Calculations on UCrBaO6 (C2) with r²SCAN+U yield an effective mass of electrons of 5.50 m_e.